{"compound": "SrIrO3", "space_group": "Cmcm, orthorhombic", "method": "LAK", "remark": "doubtful", "unit cell volume (Z = 4) [Å³]": 255.9}